At the HSE level, YFe₃ (R-3m) shows a unit cell volume (hexagonal axes, Z = 9) of 608.8 Å³. At the SevenNet-0 (machine-learned potential) level, Na2LaYTe4 (P2/m) shows a unit cell volume of 265.9 Å³ and a number of formula units Z of 1. At the GGA-PBEsol level, normal spinel Mg2TiO4 (Fd-3m) shows a unit cell volume of 587.9 Å³ and a number of atoms in the cell of 56. At the AM05 level, Ca₂BiI (P3m1) shows a unit cell volume of 158.3 Å³ and a number of atoms in the cell of 4. At the GGA-PBE level, fluorite IrO2 (Fm-3m) shows a unit cell volume (12 atoms) of 121.0 Å³. At the r²SCAN+rVV10 level, Sm₃TmO₆ (R-3) shows a unit cell volume (hexagonal axes) of 935.4 Å³, a number of formula units Z of 6 and a volume per atom of 15.59 Å³. At the WC level, MoP₂ (P6/mmm) shows a unit cell volume (Z = 1) of 40.96 Å³ and a volume per atom of 13.65 Å³. At the r²SCAN level, HfTiGe (I4/mmm) shows a unit cell volume of 211.5 Å³ and a number of atoms in the cell of 12. According to HSE, Rb4MgZnO4 (I222) has a unit cell volume of 382.0 Å³, a number of atoms in the cell of 20 and a volume per atom of 19.10 Å³. According to r²SCAN, KIn(CO₃)₂ (Pbcn) has a unit cell volume (40 atoms) of 518.8 Å³ and a volume per atom of 12.97 Å³. At the GGA-PBEsol level, Y₂Sc₂Ga₃N₇ (Imm2) shows a unit cell volume (Z = 2) of 320.1 Å³ and a volume per atom of 11.43 Å³. According to r²SCAN+rVV10, RbSn₃As₃ (Pnma) has a unit cell volume of 838.6 Å³, a number of formula units Z of 4 and a volume per atom of 29.95 Å³.